[r2SCAN+SOC] Fe3PdP4 in Pm: orbital moments (spins along b, Pd) = 0.003 μB
[r2SCAN+SOC] MgTi2Se4 in #12: orbital moments (spins along b, Ti) = -0.013 μB
[r2SCAN+SOC] NiFeTeO6 in #102: orbital moments (spins along c, Ni) = 0.062 μB, orbital moments (spins along c, Fe) = 0.011 μB, orbital moments (spins along a, Ni) = 0.049 μB, orbital moments (spins along a, Fe) = 0.012 μB
[r2SCAN+SOC] FeNi2PtN in #123: orbital moments (spins along [110], Pt) = 0.113 μB, orbital moments (spins along [110], N) = 0.003 μB
[r2SCAN+SOC] ScV2Ru3 in P4/mmm: orbital moments (spins along c, V) = -0.003 μB, orbital moments (spins along a, V) = -0.001 μB
[r2SCAN+SOC] Mg2NiCr3S8 in #166: orbital moments (spins along c, Ni) = 0.043 μB, orbital moments (spins along a, Ni) = 0.040 μB
[r2SCAN+SOC] MoCr3Rh4 in #139: orbital moments (spins along c, Rh) = 0.005 μB, orbital moments (spins along a, Mo) = -0.021 μB, orbital moments (spins along a, Rh) = 0.004 μB
[r2SCAN+SOC] Hf2Co2Pt in #127: orbital moments (spins along c, Co) = 0.043 μB, orbital moments (spins along a, Hf) = -0.005 μB, orbital moments (spins along a, Co) = 0.062 μB
[r2SCAN+SOC] RbBaZnF6 in #74: orbital moments (spins along b, Zn) = 0.010 μB, orbital moments (spins along c, Zn) = 0.011 μB
[r2SCAN+SOC] VRh2Pt3 in #70: orbital moments (spins along a, V) = 0.008 μB
[r2SCAN+SOC] Hf4CoAu in #123: orbital moments (spins along c, Co) = 0.061 μB, orbital moments (spins along a, Co) = 0.066 μB
[r2SCAN+SOC] HfFeGe in #129: orbital moments (spins along c, Fe) = 0.060 μB, orbital moments (spins along c, Ge) = 0.004 μB, orbital moments (spins along a, Fe) = 0.090 μB